With r²SCAN, we obtain for monoclinic CaLaFeCrO6 in No. 7 a total magnetic moment of 0.00 μB/formula unit.
With r²SCAN+rVV10, we obtain for CaGaN in P4/nmm a magnetic moment of 0.00 μB/formula unit.